Computed values

crystal; space group; method; remark; magnetic moment per atom [μ_B/atom]
MgHfRh2; Fm-3m; GGA-PBE; -; 0.00
GaAgGeSe₄; I4̄; r²SCAN+rVV10; -; 0.00
trinickel disulfide (Ni₃S₂); R32; GGA-PBE; -; 0.00
Cu₂CeSiGe; I4mm; LDA; -; 0.08
MnLi₂O₃; Immm; r²SCAN+U; -; 0.00
TlGeSbO6; P312; r²SCAN+rVV10; -; 0.00
U₃SbO₄; P4/mmm; r²SCAN; -; 0.88
MgMnP2S6; C2; r²SCAN+rVV10; -; 0.00
Sn₆Cs; Fm3̄; r²SCAN; -; 0.00
AgSbP₂S₆; R3̄; r²SCAN; -; 0.00
Ba(BF4)2; C2/m; GGA-PBE; -; 0.00
Mn₃NaO₄; Pc; r²SCAN; the magnetic order is undecided; 0.50
manganese mononitride (MnN); F4̄3m; r²SCAN; -; 0.00
Ta5Ni6Sn6; P31; r²SCAN; -; 0.00
Rh₄Ru₆Li₅Si₅; I4/mmm; r²SCAN; -; 0.00
Ti₃Mg₄C₂; R3̄m; r²SCAN; -; 0.00